According to r²SCAN's bands fitted to HSE06's (with spin-orbit coupling), CuAuGa$_{2}$Te$_{4}$ [Pc, no. 7] (temperature: 600, bands: hse06, carriers: holes, doping: 19) has a band gap used in the calculation (HSE06 with spin-orbit coupling) of 0.72 eV.
According to r²SCAN's bands fitted to HSE06's (with spin-orbit coupling), BaAgTeF [P4/nmm, no. 129] has a band gap used in the calculation (HSE06 with spin-orbit coupling) of 2.27 eV.